formula; symmetry; theory; remark; E_f [eV per atom]
Zn4IrSc5; P4/mmm; r²SCAN; -; -0.56
GaPr4La; P4/mmm; r²SCAN; -; -0.20
Fe3Mn5Ca4Sr4O24; P1; r2SCAN+U; -; -2.40
NbTi3B4; Amm2; r²SCAN; -; -0.89
Al6Si5; R-3c; r2SCAN+D3(BJ)-ATM; -; 0.15
GaInBa3; Cmcm; r2SCAN+rVV10; -; -0.39
AgRb2Sb; Cmcm; PBEsol; -; -0.36
spinel Cr2ZnSe4; -; vdW-DF2; -; -0.63
KCuH2Se2O6Cl; P2/c; r²SCAN; -; -1.08
RuPaGe; Cmcm; r²SCAN; -; -0.65
GaN4; C2/m; MS1; doubtful: it includes the strain energy of another functional's geometry; 0.71
Al2PdCo; P4/mmm; r²SCAN; -; -0.72
Mg2PbO4; P21/c; r²SCAN; -; -2.03
HfZrAs2; P63mc; r²SCAN; -; -1.25
BaRuAs; P4/nmm; HSE06; -; -0.82
TaK2Cl4F2; C2/m; r2SCAN+rVV10; -; -2.44
Ba4NiO6; R-3c; r2SCAN+rVV10; -; -2.42
Zn2BaGeSi; I4mm; r²SCAN; -; -0.40
AlNi4Y4; C2/m; r²SCAN; -; -0.44
Sb2O2(Se2O5)(SeO3)2; Pc; r²SCAN; -; -0.97
VCsS2O8; C2/m; PBEsol; -; -1.84
Ga5NAs3Sb; R3m; PET-OMat-S (machine-learned potential); -; -0.10
V2HfSr3O9; C2; r2SCAN+U; -; -3.19
Nb5Ta7; Cmmm; r²SCAN; -; 0.00